First-principles data

crystal & symmetry & case & theory & remark & result \\
\hline
Sr2InO3F & P4/nmm & - & DFT (r2SCAN) & - & Pugh ratio (K/G) 2.83; v$_l$ 5.26 km/s; transverse sound velocity 2.58 km/s; Debye velocity 2.89 km/s; Debye temp. 344 K; minimum lattice contribution to the thermal conductivity 0.92 W/mK \\
(10-10) CoPt$_2$O$_6$ surface & P-31m, trigonal & film 13.2 angstroms in thickness & DFT-PBEsol & doubtful & E$_{surf}$ 2.33 J/m^2 \\
Mg$_3$ZrPd$_{12}$ & P4/mmm, tetragonal & - & DFT (r2SCAN) & - & nearest-neighbour Mg–Pd distance 2.77 Å; nearest-neighbour spacing d(Pd–Pd) 2.77 Å; nearest-neighbour Zr–Pd distance 2.80 Å \\
(001) WMo$_2$Si$_6$ surface & Fmmm, orthorhombic & film 13.6 angstroms in thickness & r²SCAN+SOC & - & N(E) within ~0.2 eV of E$_F$ 0.308 states/eV per atom \\
(101) BaTm$_2$S$_4$ surface & Pnma, orthorhombic & S-terminated, with Tm beneath and, on the other side, S-terminated, with S, Tm, S and S beneath & r²SCAN+rVV10 & - & surface energy γ̄ (mean of top and bottom surfaces) 0.93 J/m^2; energy of occupied surface states above the valence band maximum 0.30 eV; mean surface stress (f$_{xx}$ + f$_{yy}$)/2 (tension positive) 0.4 N/m \\
chalcopyrite MgSnAs$_2$ & - & - & r²SCAN+rVV10 with independent particles and HSE06's gap, where absorption reaches 1 per μm & - & threshold energy hν for an absorption coefficient of 1 per micron 1.41 eV \\
AgMg$_2$AlSe$_4$ & I-42m, tetragonal & $\mathrm{Cr_{Mg}}$, growth conditions giving the lowest defect formation energy & r²SCAN+rVV10 with HSE06 band edges & - & defect formation energy at the valence band maximum (q = +2) 0.27 eV; defect formation energy at the valence band maximum (q = +1) 0.30 eV; defect formation energy at the valence band maximum (q = 0) 1.20 eV; defect formation energy at the valence band maximum (q = -1) 3.55 eV \\
Li4(BH4)(NH2)3 & I213 & - & DFT (r2SCAN) & - & computed VBM–CBM gap 4.25 eV \\
Sr$_2$MnGe$_2$O$_7$ melilite & - & - & r²SCAN+U & - & modulus of rigidity 30.4 GPa; elastic modulus (E) 81.0 GPa; transverse contraction ratio 0.33; density ρ 4.42 g/cm³; hydrostatic bulk modulus 80.3 GPa; universal anisotropy factor A$_U$ 0.31 \\
SnGe$_4$Te$_5$ & R3m, rhombohedral & temperature: 600, bands: hse06, carriers: electrons, doping: 19 & AMSET without the carriers' screening of phonons (r²SCAN's bands fitted to HSE06's, with spin-orbit coupling) & - & relative contribution of polar optical phonons to electron scattering in the pure crystal at 600 K 74 %; Fröhlich scattering rate for electrons in the pristine material at 600 K 30.9 per ps; n-type electrical conductivity from AMSET at a carrier density of 10¹⁹ cm⁻³ and T = 600 K 324 S/cm; AMSET thermopower at n = 10¹⁹ cm⁻³ and T = 600 K -300 uV/K \\
NaLiZnSe₂(001) surface & C2/m, no. 12 & film 7.9 angstroms in thickness & hybrid DFT (HSE06) & - & E$_{vac}$ − E$_{CBM}$ 2.32 eV \\
C$_{15}$H$_{13}$ClN$_4$O$_4$ & P-1, triclinic & - & hybrid DFT (HSE06) & - & computed VBM–CBM gap 3.64 eV \\
Sr$_2$TaNiS$_5$ & P2$_1$, monoclinic & - & DFT (r2SCAN) & - & Ni 3d orbital occupancy per atom 8.6; band center ε_3d − E$_{VBM}$ of occupied Ni states -2.19 eV; Ta 5d orbital occupancy per atom 3.6; S 3p orbital occupancy per atom 4.9; band center ε_3p − E$_{VBM}$ of occupied S states -3.00 eV \\
Rb$_2$Ga$_2$Se$_3$ & C2/m, monoclinic & - & hybrid DFT (HSE06) & - & computed minimum vertical gap between the valence and conduction bands 2.01 eV \\
C3H9ClSi & P21/m & at 2 GPa & rVV10 & - & computed smallest direct gap 5.992 eV \\
CaCu$_3$MnRu$_3$O$_{12}$ & R-3, rhombohedral & - & r²SCAN+U & - & electric field gradient V$_{zz}$ at Ca 0.02 ×10²¹ V/m²; electric field gradient V$_{zz}$ at Cu -8.34 ×10²¹ V/m²; Cu-site field-gradient asymmetry parameter 0.28; Cu quadrupolar coupling constant C$_Q$ (absolute value) 44.4 MHz; maximum copper nuclear quadrupole resonance (NQR) frequency 22.5 MHz; electric field gradient V$_{zz}$ at Mn -0.54 ×10²¹ V/m² \\